DFT results

| formula | space group | method | result |
|---|---|---|---|
| CaSe2 | Pa-3, No. 205 | r²SCAN+rVV10 | C11 69.4 GPa; C12 30.4 GPa; C44 12.2 GPa |
| CuNi2(PO4)2 | P-1, No. 2 | r²SCAN+U | C45 -5.4 GPa; C46 6.6 GPa; C56 -1.4 GPa |
| C13H14Cl2CoN2 | P21/m | r²SCAN+rVV10 | C11 13.0 GPa; C12 10.6 GPa; C13 10.0 GPa; C22 26.3 GPa; C23 8.3 GPa; C33 18.4 GPa |
| ZnScGaO4 | R3m, No. 160 | DFT-r2SCAN | C11 286 GPa; C12 148 GPa; C13 131 GPa; C33 284 GPa; C44 65.0 GPa; C14 -7.7 GPa |
| Ti5Rh4Ir | P4/mmm | DFT-r2SCAN | C11 326 GPa; C12 120 GPa; C13 161 GPa; C33 292 GPa; C44 60.7 GPa; C66 53.8 GPa |
| ZnAuF5 | P-1, No. 2 | DFT-r2SCAN | C11 143 GPa; C12 22.1 GPa; C13 33.2 GPa; C22 38.2 GPa; C23 28.8 GPa; C33 69.1 GPa |
| GaC4N2H4Cl3 | C2/c | r²SCAN+rVV10 | C46 -4.0 GPa |
| Ti5Mn4Ga | P4/mmm, No. 123 | DFT-r2SCAN | C11 208 GPa; C12 46.2 GPa; C13 60.2 GPa; C33 194 GPa; C44 52.7 GPa; C66 60.1 GPa |